HgMnTe₂ (mercury manganese telluride) (P-4m2, tetragonal) by DFT-PBE (remark: not the ground state) → volume of the conventional unit cell (4 atoms) 136.4 Å³
CdSnAl4O8 (C2/m) by DFT-PBEsol → unit cell volume (Z = 2) 310.8 Å³